orthorhombic Pb$_3$ZrNb$_2$O$_9$ in Cmm2 | DFT (PBE) | volume of the unit cell: 421.0 Å³ | number of atoms in the cell: 30
tetragonal CrZn in P4/nmm | DFT (r2SCAN) | volume of the unit cell (Z = 2): 50.69 Å³
orthorhombic Ba$_2$SrCaTe$_4$ in Cmmm | SevenNet-0 (machine-learned potential) | volume of the unit cell: 638.3 Å³ | number of atoms in the cell: 16
CaCuOS in Pmmm | SevenNet-0 (machine-learned potential) | volume of the unit cell: 64.17 Å³ | number of formula units Z: 1
tetragonal AgAuI$_2$ in I4/mcm | DFT (PBEsol) | volume of the unit cell (16 atoms): 415.4 Å³
tetragonal In$_3$AlP$_4$ in I$\bar{4}$2m | DFT (r2SCAN) | volume of the unit cell: 388.6 Å³ | number of formula units Z: 2
monoclinic WSSe in Cm | PBE+D3(BJ) | volume of the unit cell: 224.5 Å³ | number of formula units Z: 4
Al2WO6 in P42/mnm | r2SCAN+rVV10 | volume of the unit cell (18 atoms): 172.1 Å³
monoclinic CsRbSiSe$_3$ in C2/m | r2SCAN+rVV10 | volume of the unit cell: 828.5 Å³ | number of formula units Z: 4
Ti2VSi2 in P4/mbm | AM05 | volume of the unit cell (Z = 2): 141.3 Å³
monoclinic ScNi$_4$Si$_3$ in Cm | DFT (r2SCAN) | volume of the unit cell: 602.9 Å³ | number of formula units Z: 6
hexagonal K$_6$MnTe$_4$ in P6$_3$mc | r2SCAN+rVV10 | volume of the unit cell (Z = 2): 852.9 Å³